Calculated properties

r2SCAN+SOC predicts that conduction electrons in SrZnSbF (No. 129) (remark: The undoped crystal's own electrons and holes change the coefficient by 10 μV/K or more up to 10¹⁹ per cm³ at 300 K, up to 10¹⁹ at 600 K and up to 10²⁰ at 900 K, and the second set's often at heavier doping and lower temperature too. Those values hang on the gap, and on giving electrons and holes the same relaxation time. r2SCAN usually makes a gap too narrow. HSE06 gives these bands a gap of 0.35 eV) has a S at carrier concentration 1e+18 cm⁻³ and T = 900 K of -18 μV/K, a S at carrier concentration 1e+19 cm⁻³ and T = 900 K of -27 μV/K and a S at carrier concentration 1e+20 cm⁻³ and T = 900 K of -72 μV/K.

r2SCAN+SOC predicts that electrons in P2Te2O9 (Cc) (remark: The electrons are so heavy that they may hop rather than move in bands, which the calculation assumes) has a S at carrier concentration 1e+18 cm⁻³ and T = 900 K of -784 μV/K, a S at carrier concentration 1e+19 cm⁻³ and T = 900 K of -585 μV/K, a S at carrier concentration 1e+20 cm⁻³ and T = 900 K of -387 μV/K and a S at carrier concentration 1e+21 cm⁻³ and T = 900 K of -185 μV/K.

HSE06+SOC gives hole-type charge carriers in BaGa2O3S (No. 44) (remark: The holes are so heavy that they may hop rather than move in bands, which the calculation assumes) a S at carrier concentration 1e+18 cm⁻³ and T = 900 K of 810 μV/K, a S at carrier concentration 1e+19 cm⁻³ and T = 900 K of 611 μV/K, a S at carrier concentration 1e+20 cm⁻³ and T = 900 K of 413 μV/K and a S at carrier concentration 1e+21 cm⁻³ and T = 900 K of 215 μV/K.

HSE06+SOC gives hole-type charge carriers in Sr2ZrGeO6 (No. 225) a S at carrier concentration 1e+18 cm⁻³ and T = 900 K of 837 μV/K, a S at carrier concentration 1e+19 cm⁻³ and T = 900 K of 639 μV/K, a S at carrier concentration 1e+20 cm⁻³ and T = 900 K of 440 μV/K and a S at carrier concentration 1e+21 cm⁻³ and T = 900 K of 243 μV/K.

r2SCAN+SOC gives hole-type charge carriers in benitoite-type BaSnSi3O9 a S at carrier concentration 1e+18 cm⁻³ and T = 900 K of 792 μV/K, a S at carrier concentration 1e+19 cm⁻³ and T = 900 K of 594 μV/K, a S at carrier concentration 1e+20 cm⁻³ and T = 900 K of 396 μV/K and a S at carrier concentration 1e+21 cm⁻³ and T = 900 K of 197 μV/K.

r2SCAN+SOC gives electrons in MgHgS2 (Cm) a S at carrier concentration 1e+18 cm⁻³ and T = 900 K of -441 μV/K, a S at carrier concentration 1e+19 cm⁻³ and T = 900 K of -249 μV/K and a S at carrier concentration 1e+20 cm⁻³ and T = 900 K of -96 μV/K.

HSE06+SOC gives electrons in CaWON2 (P1) a S at carrier concentration 1e+18 cm⁻³ and T = 900 K of -669 μV/K, a S at carrier concentration 1e+19 cm⁻³ and T = 900 K of -471 μV/K, a S at carrier concentration 1e+20 cm⁻³ and T = 900 K of -277 μV/K and a S at carrier concentration 1e+21 cm⁻³ and T = 900 K of -98 μV/K.

r2SCAN+SOC predicts that conduction electrons in YBi2O4Br (No. 123) has a S at carrier concentration 1e+18 cm⁻³ and T = 900 K of -491 μV/K, a S at carrier concentration 1e+19 cm⁻³ and T = 900 K of -296 μV/K and a S at carrier concentration 1e+20 cm⁻³ and T = 900 K of -124 μV/K.

HSE06+SOC gives conduction electrons in IrBiP (No. 14) a S at carrier concentration 1e+18 cm⁻³ and T = 900 K of 10 μV/K, a S at carrier concentration 1e+19 cm⁻³ and T = 900 K of -156 μV/K, a S at carrier concentration 1e+20 cm⁻³ and T = 900 K of -228 μV/K and a S at carrier concentration 1e+21 cm⁻³ and T = 900 K of -104 μV/K.

r2SCAN+SOC predicts that conduction electrons in HfO2 (hafnium oxide) (No. 61) has a S at carrier concentration 1e+18 cm⁻³ and T = 900 K of -720 μV/K, a S at carrier concentration 1e+19 cm⁻³ and T = 900 K of -522 μV/K, a S at carrier concentration 1e+20 cm⁻³ and T = 900 K of -326 μV/K and a S at carrier concentration 1e+21 cm⁻³ and T = 900 K of -150 μV/K.

HSE06+SOC predicts that conduction electrons in BaSrGeO4 (No. 19) has a S at carrier concentration 1e+18 cm⁻³ and T = 900 K of -517 μV/K, a S at carrier concentration 1e+19 cm⁻³ and T = 900 K of -321 μV/K and a S at carrier concentration 1e+20 cm⁻³ and T = 900 K of -143 μV/K.

HSE06+SOC gives conduction electrons in SrTeO4 (strontium tellurate) (No. 60) a S at carrier concentration 1e+18 cm⁻³ and T = 900 K of -561 μV/K, a S at carrier concentration 1e+19 cm⁻³ and T = 900 K of -364 μV/K, a S at carrier concentration 1e+20 cm⁻³ and T = 900 K of -178 μV/K and a S at carrier concentration 1e+21 cm⁻³ and T = 900 K of -51 μV/K.

r2SCAN+SOC predicts that conduction electrons in ordered Mg0.5Zn0.5S (No. 115) has a S at carrier concentration 1e+18 cm⁻³ and T = 900 K of -456 μV/K, a S at carrier concentration 1e+19 cm⁻³ and T = 900 K of -263 μV/K and a S at carrier concentration 1e+20 cm⁻³ and T = 900 K of -103 μV/K.

HSE06+SOC gives holes in Cu3PSe3S (Cm) a S at carrier concentration 1e+18 cm⁻³ and T = 900 K of 684 μV/K, a S at carrier concentration 1e+19 cm⁻³ and T = 900 K of 501 μV/K, a S at carrier concentration 1e+20 cm⁻³ and T = 900 K of 313 μV/K and a S at carrier concentration 1e+21 cm⁻³ and T = 900 K of 161 μV/K.

r2SCAN+SOC predicts that conduction electrons in TbAuSn (No. 186) (remark: The undoped crystal's own electrons and holes change the coefficient by 10 μV/K or more up to 10²¹ per cm³ at 300 K, up to 10²¹ at 600 K and up to 10²¹ at 900 K, and the second set's often at heavier doping and lower temperature too. Those values hang on the overlap, and on giving electrons and holes the same relaxation time. r2SCAN can close a real gap. In the DFT code and without spin-orbit coupling, HSE06 gives these bands no gap) has a S at carrier concentration 1e+18 cm⁻³ and T = 900 K of -21 μV/K, a S at carrier concentration 1e+19 cm⁻³ and T = 900 K of -21 μV/K, a S at carrier concentration 1e+20 cm⁻³ and T = 900 K of -27 μV/K and a S at carrier concentration 1e+21 cm⁻³ and T = 900 K of -57 μV/K.

HSE06+SOC predicts that hole-type charge carriers in InCl (indium(I) chloride) (No. 63) has a S at carrier concentration 1e+18 cm⁻³ and T = 900 K of 584 μV/K, a S at carrier concentration 1e+19 cm⁻³ and T = 900 K of 386 μV/K, a S at carrier concentration 1e+20 cm⁻³ and T = 900 K of 193 μV/K and a S at carrier concentration 1e+21 cm⁻³ and T = 900 K of 41 μV/K.

r2SCAN+SOC gives conduction electrons in CsICl2 (cesium dichloroiodide) (No. 166) a S at carrier concentration 1e+18 cm⁻³ and T = 900 K of -803 μV/K, a S at carrier concentration 1e+19 cm⁻³ and T = 900 K of -605 μV/K, a S at carrier concentration 1e+20 cm⁻³ and T = 900 K of -406 μV/K and a S at carrier concentration 1e+21 cm⁻³ and T = 900 K of -208 μV/K.

HSE06+SOC predicts that hole-type charge carriers in BaCa2MgSi2O8 (No. 164) has a S at carrier concentration 1e+18 cm⁻³ and T = 900 K of 834 μV/K, a S at carrier concentration 1e+19 cm⁻³ and T = 900 K of 636 μV/K, a S at carrier concentration 1e+20 cm⁻³ and T = 900 K of 439 μV/K and a S at carrier concentration 1e+21 cm⁻³ and T = 900 K of 248 μV/K.

r2SCAN+SOC predicts that conduction electrons in Y(NH3)(BH4)3 (monoammine yttrium borohydride) (No. 36) has a S at carrier concentration 1e+18 cm⁻³ and T = 900 K of -676 μV/K, a S at carrier concentration 1e+19 cm⁻³ and T = 900 K of -477 μV/K, a S at carrier concentration 1e+20 cm⁻³ and T = 900 K of -279 μV/K and a S at carrier concentration 1e+21 cm⁻³ and T = 900 K of -90 μV/K.

r2SCAN+SOC gives hole-type charge carriers in thortveitite-type scandium disilicate a S at carrier concentration 1e+18 cm⁻³ and T = 900 K of 858 μV/K, a S at carrier concentration 1e+19 cm⁻³ and T = 900 K of 660 μV/K, a S at carrier concentration 1e+20 cm⁻³ and T = 900 K of 462 μV/K and a S at carrier concentration 1e+21 cm⁻³ and T = 900 K of 266 μV/K.

HSE06+SOC gives conduction electrons in alpha-zinc chloride a S at carrier concentration 1e+18 cm⁻³ and T = 900 K of -528 μV/K, a S at carrier concentration 1e+19 cm⁻³ and T = 900 K of -331 μV/K and a S at carrier concentration 1e+20 cm⁻³ and T = 900 K of -151 μV/K.